First-principles data

r²SCAN predicts that Fe3Ir [P4/mmm] has a formation energy relative to the convex hull of 19 meV/atom, an E_coh of 5.42 eV per atom, a density of states at the Fermi energy of 0.34 per eV per atom, a γ_bare of 3.20 mJ/(mol K²), a density of 11.79 g/cm³ and a ΔE_f with SOC of -0.143 eV per atom.
r²SCAN gives Ru2NbIn [P4/mmm] a formation energy relative to the convex hull of 38 meV/atom, an E_coh of 5.69 eV per atom, a density of states at the Fermi energy of 0.35 per eV per atom, a γ_bare of 3.28 mJ/(mol K²) and a density of 10.54 g/cm³.
r²SCAN predicts that Ba12MgIn7 [R-3] has a formation energy relative to the convex hull of 86 meV/atom, an E_coh of 2.51 eV per atom, a density of states at the Fermi energy of 0.39 per eV per atom, a γ_bare of 18.4 mJ/(mol K²) and a density of 4.27 g/cm³.
r²SCAN predicts that Ca2MgAu7 [P-4m2] has a formation energy relative to the convex hull of 66 meV/atom, an E_coh of 3.55 eV per atom, a density of states at the Fermi energy of 0.35 per eV per atom, a γ_bare of 8.3 mJ/(mol K²), a density of 11.61 g/cm³ and a ΔE_f with SOC of -0.568 eV per atom.
r²SCAN predicts that La2Ni7Ga12 [P-6] has a formation energy relative to the convex hull of 57 meV/atom, an E_coh of 4.03 eV per atom, a density of states at the Fermi energy of 0.27 per eV per atom, a γ_bare of 13.2 mJ/(mol K²) and a density of 7.89 g/cm³.
r2SCAN+rVV10 gives La6Bi5Te [C2/m] a formation energy relative to the convex hull of 0.0 meV/atom, an E_coh of 4.80 eV per atom, a density of states at the Fermi energy of 0.24 per eV per atom, a γ_bare of 6.8 mJ/(mol K²), a density of 7.73 g/cm³ and a ΔE_f with SOC of -1.404 eV per atom.
r²SCAN predicts that Sc2Co2Ge2C [C2/m] has a formation energy relative to the convex hull of 28 meV/atom, an E_coh of 5.26 eV per atom, a density of states at the Fermi energy of 0.54 per eV per atom, a γ_bare of 8.89 mJ/(mol K²) and a density of 6.09 g/cm³.
r²SCAN predicts that La6Pd2N [P2_1/c] has a formation energy relative to the convex hull of 17 meV/atom, an E_coh of 4.79 eV per atom, a density of states at the Fermi energy of 0.90 per eV per atom, a γ_bare of 19.08 mJ/(mol K²) and a density of 6.81 g/cm³.
r²SCAN predicts that La3Ga4Cl [I4/mcm] has a formation energy relative to the convex hull of 0.0 meV/atom, an E_coh of 4.21 eV per atom, a density of states at the Fermi energy of 0.30 per eV per atom, a γ_bare of 5.68 mJ/(mol K²) and a density of 6.33 g/cm³.
r²SCAN gives V5Mo2 [C2/m] a formation energy relative to the convex hull of 4 meV/atom, an E_coh of 5.03 eV per atom, a density of states at the Fermi energy of 1.14 per eV per atom, a γ_bare of 18.90 mJ/(mol K²) and a density of 7.63 g/cm³.
r²SCAN predicts that LaZrNi2Ge2 [P-3m1] has a formation energy relative to the convex hull of 1 meV/atom, an E_coh of 5.26 eV per atom, a density of states at the Fermi energy of 0.52 per eV per atom, a γ_bare of 7.32 mJ/(mol K²) and a density of 7.42 g/cm³.
r²SCAN predicts that Cu3S2Cl2 [P2/m] has a formation energy relative to the convex hull of 29 meV/atom, an E_coh of 3.35 eV per atom, a density of states at the Fermi energy of 0.34 per eV per atom, a γ_bare of 5.60 mJ/(mol K²) and a density of 4.26 g/cm³.
r²SCAN predicts that Y2VIr4Ge3 [P-4m2] has a formation energy relative to the convex hull of 56 meV/atom, an E_coh of 6.14 eV per atom, a density of states at the Fermi energy of 0.54 per eV per atom, a γ_bare of 12.7 mJ/(mol K²), a density of 11.45 g/cm³ and a ΔE_f with SOC of -0.821 eV per atom.
r²SCAN predicts that SrCaAuSn [F-43m] has a formation energy relative to the convex hull of 107 meV/atom, an E_coh of 3.36 eV per atom, a density of states at the Fermi energy of 0.55 per eV per atom, a γ_bare of 5.20 mJ/(mol K²), a density of 6.52 g/cm³ and a ΔE_f with SOC of -0.708 eV per atom.
r²SCAN gives Pd2Se3 [C2/m] a formation energy relative to the convex hull of 74 meV/atom, an E_coh of 3.43 eV per atom, a density of states at the Fermi energy of 0.55 per eV per atom, a γ_bare of 6.50 mJ/(mol K²) and a density of 6.91 g/cm³.
r²SCAN predicts that Sc6GaP2S3 [C2/m] has a formation energy relative to the convex hull of 45 meV/atom, an E_coh of 5.29 eV per atom, a density of states at the Fermi energy of 0.27 per eV per atom, a γ_bare of 7.8 mJ/(mol K²) and a density of 3.69 g/cm³.
r²SCAN predicts that Ni9SnSi2 [P4/mmm] has a formation energy relative to the convex hull of 16 meV/atom, an E_coh of 4.86 eV per atom, a density of states at the Fermi energy of 0.42 per eV per atom, a γ_bare of 11.8 mJ/(mol K²), a density of 8.75 g/cm³ and a ΔE_f with SOC of -0.320 eV per atom.
r²SCAN predicts that Ti2TaPt5 [Ibam] has a formation energy relative to the convex hull of 28 meV/atom, an E_coh of 6.63 eV per atom, a density of states at the Fermi energy of 0.44 per eV per atom, a γ_bare of 8.24 mJ/(mol K²), a density of 16.54 g/cm³ and a ΔE_f with SOC of -0.905 eV per atom.
r2SCAN+rVV10 predicts that KHPo [Pm] has a formation energy relative to the convex hull of 21 meV/atom, an E_coh of 2.47 eV per atom, a density of states at the Fermi energy of 0.37 per eV per atom, a γ_bare of 2.64 mJ/(mol K²), a density of 4.58 g/cm³ and a ΔE_f with SOC of -0.547 eV per atom.
r²SCAN gives NiRh4ZnGa2 [P4/mmm] a formation energy relative to the convex hull of 2 meV/atom, an E_coh of 4.74 eV per atom, a density of states at the Fermi energy of 0.36 per eV per atom, a γ_bare of 6.72 mJ/(mol K²) and a density of 10.65 g/cm³.
r²SCAN gives Mg4HfIn7 [P-3m1] a formation energy relative to the convex hull of 78 meV/atom, an E_coh of 2.59 eV per atom, a density of states at the Fermi energy of 0.46 per eV per atom, a γ_bare of 13.1 mJ/(mol K²), a density of 6.40 g/cm³ and a ΔE_f with SOC of -0.091 eV per atom.
r²SCAN gives ScZrPtZn [Pmmm] a formation energy relative to the convex hull of 71 meV/atom, an E_coh of 4.99 eV per atom, a density of states at the Fermi energy of 0.55 per eV per atom, a γ_bare of 5.20 mJ/(mol K²), a density of 9.02 g/cm³ and a ΔE_f with SOC of -0.763 eV per atom.
r²SCAN predicts that YZrAs2 [R-3m] has a formation energy relative to the convex hull of 26 meV/atom, an E_coh of 5.44 eV per atom, a density of states at the Fermi energy of 0.44 per eV per atom, a γ_bare of 4.12 mJ/(mol K²) and a density of 6.16 g/cm³.
r²SCAN predicts that YTi2Pt2In3 [Amm2] has a formation energy relative to the convex hull of 86 meV/atom, an E_coh of 4.70 eV per atom, a density of states at the Fermi energy of 0.39 per eV per atom, a γ_bare of 7.36 mJ/(mol K²), a density of 9.63 g/cm³ and a ΔE_f with SOC of -0.692 eV per atom.